KTl2VO4 (Pmn21) by r2SCAN+rVV10 => E above hull 33 meV atom⁻¹, energy of cohesion 4.64 eV/atom, D_calc 5.77 g/cc, ΔE_f with SOC -1.861 eV/atom
Li2SeCl6 (R-3) by r2SCAN+rVV10 => volume 21.6 Å³/atom